Calculated properties

When CaAs2P (P-1, no. 2) is calculated with r2SCAN, the unit cell volume (8 atoms) is 179.5 Å³ and the volume per atom is 22.44 Å³.
We ran SevenNet-0 (machine-learned potential) on CsCl-type MnZn and found that its unit cell volume (2 atoms) is 27.27 Å³ and its volume per atom is 13.63 Å³.
We ran r2SCAN+U on Li2NiMn2TiO8 (C2/m) and found that its volume of the conventional unit cell (Z = 2) is 280.3 Å³ and its volume per atom is 10.01 Å³.
When LiLaGeO4 (Pbcn, no. 60) is calculated with r2SCAN, the volume of the conventional unit cell (28 atoms) is 344.7 Å³ and the volume per atom is 12.31 Å³.